DFT results

According to DFT-LDA, pyrite-type IrSe2 has a unit-cell volume of 217.4 Å³ and a number of formula units Z of 4. At the PET-MAD-S 1.6 (machine-learned potential) level, GaAgTe2 (P1) shows a volume of the unit cell (8 atoms) of 257.6 Å³ and a volume per atom of 32.20 Å³. According to rev-vdW-DF2, ReSnS2Se2 (P3m1) has a unit cell volume (Z = 1) of 128.8 Å³. According to HISS, Zn3SnS4 (P4/mmm) has a unit-cell volume (8 atoms) of 146.5 Å³. According to r2SCAN+rVV10, LaZn2P2 (P-3m1) has a cell volume (5 atoms) of 99.10 Å³. At the DFT (r2SCAN) level, Sn2FeZr6 (P-62m) shows a volume of the conventional unit cell (Z = 1) of 194.2 Å³ and a volume per atom of 21.58 Å³. At the DFT (PBEsol) level, Cu2Ge4Sb5As (Cm) shows a unit cell volume of 632.6 Å³ and a number of formula units Z of 2. According to DFT (PBEsol), AuS (P63mc) has a cell volume (Z = 2) of 86.59 Å³. According to DFT (PBEsol), Cu2HgAl2S5 (Cc) has a conventional cell volume (Z = 4) of 777.0 Å³ and a volume per atom of 19.42 Å³. According to DFT (r2SCAN), Y2Rh3PtSi4 (P-4m2) has a cell volume V (10 atoms) of 165.1 Å³. At the r2SCANh level, Zn2Si2AsP3 (C2) shows a conventional cell volume (16 atoms) of 311.5 Å³. According to WC, CdZn5Mg2O8 (Pm) has a unit cell volume (16 atoms) of 198.2 Å³ and a volume per atom of 12.39 Å³. According to DFT-LDA, InV2 (I4/mmm) has a cell volume of 90.30 Å³ and a number of formula units Z of 2. According to DFT (r2SCAN), Pt6Pd (C2/m) has a volume of the conventional unit cell of 213.7 Å³ and a number of formula units Z of 2. At the DFT (r2SCAN) level, Rb4K4Ag4As3P (Cm) shows a volume of the unit cell of 990.7 Å³ and a number of formula units Z of 2. According to DFT (PBEsol), Cu7Rh (Fm-3m) has a unit cell volume (Z = 4) of 373.8 Å³. At the DFT (PBEsol) level, MoP4 (C2/c) shows a conventional cell volume of 318.0 Å³, a number of formula units Z of 4 and a volume per atom of 15.90 Å³. At the r2SCAN+D3(BJ) level, Nb3Te2Se4 (P1) shows a cell volume of 214.8 Å³, a number of atoms in the cell of 9 and a volume per atom of 23.87 Å³. At the DFT (PBEsol) level, Ge5Si (I-4m2) shows a unit cell volume of 267.2 Å³ and a number of atoms in the cell of 12. According to DFT (PBE), SnCO4 (P4/nbm) has a cell volume V of 104.7 Å³ and a number of formula units Z of 2. According to MACE-MPA-0 (machine-learned potential), BVSi2 (R3m) has a conventional cell volume (hexagonal axes, 12 atoms) of 142.5 Å³. According to PET-OMAD-S (machine-learned potential), BeO (P4_2/mnm) has a conventional cell volume of 57.19 Å³ and a number of formula units Z of 4. At the DFT-LDA level, Ag3Au2 (R-3m) shows a unit-cell volume (hexagonal axes) of 245.7 Å³ and a number of formula units Z of 3. According to DFT (r2SCAN), ordered Hf0.5Ti1.5Rh3 (P2_1/m) has a cell volume (20 atoms) of 298.4 Å³.